Compound & Space group & Theory & Weighted surface energy ⟨γ⟩ from the Wulff construction (slabs optimised with an ML potential, not with DFT) [J/m²] & Relative area of the predominant {hkl} family on the equilibrium crystal shape (ECS), from MLIP-optimized slabs without DFT reoptimization [%] & Wulff shape flatness (MLIP-relaxed slabs, no DFT relaxation) & Elongation of the equilibrium crystal shape from slabs relaxed with a machine-learned potential rather than DFT & Sphericity Ψ of the Wulff construction from slabs optimized with a machine-learned interatomic potential and not with DFT \\
\hline
niobium(V) oxide & I-4 & a learned potential, on slabs that it relaxed and DFT didn't & 0.95 & 63 & 1 & 1.1 & 0.86 \\
neodymium tantalate & P2$_{1}$/c & a learned potential, on slabs that it relaxed and DFT didn't & 1.07 & 52 & 1.18 & 1.47 & 0.88 \\
Hf$_{5}$BN$_{3}$ & R-3m & a learned potential, on slabs that it relaxed and DFT didn't & 2.07 & 80 & 1.02 & 1 & 0.87 \\
TiVO$_{4}$ & P4$_{2}$/m & a learned potential, on slabs that it relaxed and DFT didn't & 0.64 & 36 & 1 & 1.8 & 0.89 \\